First-principles data

When LaCuTeS (P21/c) is calculated with DFT-HSE06, the HSE06 minimum same-k energy spacing from the lowest conduction band to the next near the conduction band minimum (up to 5 eV) is 1.23 eV and the larger of the electron and hole density-of-states effective masses (HSE06) is 0.516 m_e. We ran DFT-HSE06 on Zn₄Ta₂O₉ (P3̄c1) (carriers: electrons) and found that its HSE06 minimum same-k energy spacing from the lowest conduction band to the next near the conduction band minimum (up to 5 eV) is 0.27 eV.